Simulation summary

spinel CuRh$_{4}$FeS$_{8}$ (space group No. 216)
functional: DFT (PBEsol)
unit cell volume (56 atoms): 915.3 Å³
volume per atom: 16.34 Å³

Heusler VRu$_{2}$Si
functional: HSE06 hybrid DFT
remark: not the ground state
unit cell volume: 202.8 Å³
number of atoms in the cell: 16

Zn$_{4}$AsSe$_{2}$I (space group No. 121)
functional: r2SCANh
unit cell volume: 395.5 Å³
number of formula units Z: 2

SrMg$_{3}$SiN$_{4}$ (space group No. 88)
functional: HSE06 hybrid DFT
unit cell volume: 1790 Å³
number of atoms in the cell: 144

Hf$_{2}$InC MAX phase
functional: MACE-MPA-0 (machine-learned potential)
unit cell volume: 141.8 Å³
number of formula units Z: 2
volume per atom: 17.72 Å³

CsBeSiH$_{5}$ (space group No. 14)
functional: r2SCAN meta-GGA
unit cell volume (Z = 4): 580.5 Å³

Cs$_{2}$MnF$_{2}$Cl$_{4}$ (space group No. 139)
functional: HSE06 hybrid DFT
unit cell volume (Z = 2): 526.1 Å³

HgCd$_{3}$SeTe$_{3}$ (space group No. 8)
functional: DFT (PBEsol)
unit cell volume (16 atoms): 523.6 Å³

AgCuF$_{4}$ (space group No. 14)
functional: DFT-LDA
unit cell volume (Z = 2): 137.6 Å³

SrAgAl (space group No. 187)
functional: r2SCAN meta-GGA
unit cell volume (Z = 1): 80.25 Å³

Rb$_{2}$Sb$_{2}$STe$_{3}$ (space group No. 1)
functional: r2SCAN meta-GGA
unit cell volume (8 atoms): 330.5 Å³
volume per atom: 41.31 Å³

PtCu4Ag (space group P-1)
functional: r2SCAN meta-GGA
unit cell volume: 158.2 Å³
number of atoms in the cell: 12